r2SCAN gives NiSbO4 [I41md, No. 109] a daylight transmittance at a film thickness of 10 nm of 80 %, a quasi-static Q_LSPR (−ε1/ε2) at 633 nm of 0.00, a reflectance (633 nm) of 9 %, a polarization-dependent reflectance difference (633 nm) of 11 points, an average interband ε2 from 800 to 2500 nm of 11.0 and an average 700–1350 nm optical absorption per particle volume for a small spherical nanoparticle in water of 15.1 μm² per μm³.